First-principles data

We ran PET-OMAD-S+D3(BJ) (machine-learned potential) on Sr3Ca3As4N2 [P-62m, hexagonal] and found that its conventional cell volume is 270.4 Å³ and its number of formula units Z is 1. When HfSiO4 [P-4m2, tetragonal] is calculated with DFT-PBE, the volume of the unit cell is 62.82 Å³, the number of atoms in the cell is 6 and the volume per atom is 10.47 Å³. We ran DFT-r2SCAN on ScCoC2 [Cc, monoclinic] and found that its volume of the unit cell is 171.5 Å³, its number of formula units Z is 4 and its volume per atom is 10.72 Å³. When Co12CuPd3 [P-6m2, hexagonal] is calculated with EAM (force field), the unit cell volume (Z = 1) is 191.5 Å³. We ran DFT (LDA) on InYCu4 [F-43m, cubic] and found that its unit-cell volume is 348.4 Å³ and its number of atoms in the cell is 24. When ScS [P63/mmc, hexagonal] is calculated with DFT-HSE06, the volume of the conventional unit cell (4 atoms) is 71.27 Å³. We ran SevenNet-0 (machine-learned potential) on BaSi [Cmcm, orthorhombic] and found that its volume of the unit cell is 254.0 Å³, its number of atoms in the cell is 8 and its volume per atom is 31.75 Å³. We ran DFT-PBEsol on Mn2AgAl3 [P4/mmm, tetragonal] and found that its cell volume is 82.35 Å³ and its number of atoms in the cell is 6. When LiAlF4 [F-43m] is calculated with DFT-HSE06, the conventional cell volume is 541.7 Å³ and the number of atoms in the cell is 24. We ran DFT-PBEsol on CaPd2GeSi [I4mm] and found that its cell volume (10 atoms) is 176.6 Å³. We ran DFT-PBEsol on SmCoGe [P4/nmm] and found that its unit cell volume is 110.6 Å³ and its number of atoms in the cell is 6. When CuAu-ordered Ga2PAs [P-4m2, tetragonal] is calculated with GFN1-xTB (tight binding), the volume of the conventional unit cell is 92.67 Å³ and the number of formula units Z is 1.